First-principles data

At the r²SCAN level, Ta3VP4 in Pmm2 shows a volume of the unit cell (8 atoms) of 121.2 Å³ and a volume per atom of 15.15 Å³. At the AM05 level, Ga3As2Sb in Imm2 shows a volume of the unit cell (Z = 2) of 300.5 Å³ and a volume per atom of 25.04 Å³. At the PET-OMat-S (machine-learned potential) level, Ti7Nb2 in P-6m2 shows a volume of the unit cell (Z = 1) of 157.4 Å³ and a volume per atom of 17.49 Å³. At the MACE-MPA-0 (machine-learned potential) level, InGaAl2O6 in Cm (remark: doubtful: it relaxed to a cell whose proportions differ from the given one's by over 8%) shows a volume of the unit cell of 219.2 Å³ and a number of formula units Z of 2. According to PET-MAD-S 1.6 (machine-learned potential), AgAlS2 (silver aluminum disulfide) in P3m1 has a volume of the unit cell (Z = 1) of 73.57 Å³. At the r²SCAN level, PbZnSSe in P4/mmm shows a volume of the unit cell of 92.39 Å³ and a number of atoms in the cell of 4. According to r²SCAN, Pd5PtCu2 in Pbam has a volume of the unit cell of 226.7 Å³ and a number of formula units Z of 2. According to GGA-PBEsol, Cu4OS in P-43m has a volume of the unit cell of 93.61 Å³ and a number of formula units Z of 1. According to r²SCAN, MgPdPtGa in F-43m has a volume of the unit cell (Z = 4) of 238.7 Å³ and a volume per atom of 14.92 Å³. According to PET-OMat-S (machine-learned potential), TaNbCN in R3m has a volume of the unit cell (hexagonal axes, Z = 3) of 134.8 Å³. According to r²SCAN, ScAl2B5N8 in Cm has a volume of the unit cell of 253.1 Å³ and a number of formula units Z of 2. According to GGA-PBE, PdAuSn8 in C222 has a volume of the unit cell (Z = 2) of 512.7 Å³ and a volume per atom of 25.64 Å³. According to PBE+U, MgNi3Si2O8 in P-3m1 has a volume of the unit cell (Z = 1) of 148.3 Å³. At the GGA-PBEsol level, YSc4GaN6 in Cm shows a volume of the unit cell (24 atoms) of 276.3 Å³. According to GGA-PBEsol, rock-salt zinc(II) oxide has a volume of the unit cell of 77.52 Å³, a number of atoms in the cell of 8 and a volume per atom of 9.690 Å³. At the r²SCAN level, In2Ti2Nb2N3 in R-3m shows a volume of the unit cell (hexagonal axes) of 369.1 Å³ and a number of atoms in the cell of 27.